DFT (r2SCAN) run on trigonal CdZnSeS in #156 (remark: signs depend on the cell's orientation) finished: ions' part of the Pockels coefficient (r33) = 0.75 pm/V, ions' part of the Pockels coefficient (r51) = -0.41 pm/V, ions' part of the Pockels coefficient (r13) = -0.30 pm/V, ions' part of the Pockels coefficient (r22) = -0.21 pm/V
r2SCAN+rVV10 run on BaMnSe3 in P63/mmc finished: field gradient Vzz (Ba) = 8.63 ×10²¹ V/m², field gradient's asymmetry (Ba) = 0.03, quadrupole coupling size (Ba) = 49.3 MHz, highest NQR line (Ba) = 24.6 MHz, field gradient Vzz (Mn) = -0.84 ×10²¹ V/m²